{"compound": "IrSi", "space_group": "P21/c", "method": "r²SCAN", "average distance from the Ir site to its 13 nearest neighbors [Å]": 2.778}